[PBEsol] K2PdS3 (space group C2/m) (remark: doubtful): electron effective mass = 2.38 m_e
[HLE17] PbZn₄S₃Se₂ (space group R3m): electron effective mass = 1.22 m_e
[r2SCAN] CeGdZn2As2O2 (space group P4mm): electron effective mass = 0.45 m_e
[r2SCAN+rVV10] C₂H₇BaO₈P (space group P2₁/c): electron effective mass = 12.00 m_e
[PBEsol] ordered ScGa₂Al₀.₅In₀.₅O₆ (space group C2): electron effective mass = 0.34 m_e
[TM] ordered SrS₀.₂₅Se₀.₇₅ (space group Cmmm) (remark: doubtful): electron effective mass = 0.39 m_e
[r2SCAN+rVV10] Na₃BiCl₆ (space group C2): electron effective mass = 1.80 m_e
[PBEsol] MgGeN₂ (space group I-42d): electron effective mass = 0.23 m_e